First-principles data

formula & symmetry & system & functional & remark & result \\
\hline
BiTa7O19 & P-6c2 & substitutional tin impurity at the bismuth site (Sn_{Bi}) & HSE06 & - & (1-/1+) thermodynamic transition level above the valence band edge 2.48 eV; (1-/1+) thermodynamic transition level below the conduction band edge 1.93 eV \\
molybdenite (MoS2) & P63/mmc & vacancy–hydrogen complex (V_{S}–H_{i}) & r²SCAN & - & (0/1+) thermodynamic transition level above the valence band edge -0.01 eV; (1-/0) thermodynamic transition level above the valence band edge 0.50 eV \\
CuScSb2S5 & Cmc21 & antimony on the scandium site (Sb_{Sc}) & r²SCAN+rVV10 with HSE06 band edges & further charges may be stable & (0/2+) thermodynamic transition level above the valence band edge 0.31 eV; (0/2+) thermodynamic transition level below the conduction band edge 1.27 eV \\
Ba6SrZr(BO3)6 & R-3 & Al on Zr's site & r²SCAN with HSE06 band edges & further charges may be stable & (1-/0) thermodynamic transition level above the valence band edge 1.50 eV; (1-/0) thermodynamic transition level below the conduction band edge 4.38 eV \\
CsNaTe & P4/nmm & sodium monovacancy (V_{Na}) & r²SCAN+rVV10 with HSE06 band edges & further charges may be stable & (1-/0) thermodynamic transition level above the valence band edge 0.77 eV; (1-/0) thermodynamic transition level below the conduction band edge 2.13 eV \\
β-Ga2O3 & C2/m & Mg on Ga's site next to Zn on Ga's site & HSE06 & - & (1-/0) thermodynamic transition level above the valence band edge 0.99 eV; (1-/0) thermodynamic transition level below the conduction band edge 3.19 eV; (2-/1-) thermodynamic transition level above the valence band edge 1.60 eV; (2-/1-) thermodynamic transition level below the conduction band edge 2.59 eV \\
ordered Hf0.5Zr0.5O2 & Pc & gallium–magnesium complex (Ga_{Hf}–Mg_{Hf}), atomically ordered alloy & r²SCAN & the host may rearrange around Ga_Hf–Mg_Hf(+1); the host may rearrange around Ga_Hf–Mg_Hf(0) & (0/1+) thermodynamic transition level above the valence band edge -0.05 eV \\
monoclinic HfO2 & - & substitutional tungsten impurity at the hafnium site (W_{Hf}) & PBE0 & - & (1+/2+) thermodynamic transition level above the valence band edge 3.16 eV; (0/1+) thermodynamic transition level above the valence band edge 3.85 eV; (1-/0) thermodynamic transition level above the valence band edge 5.31 eV \\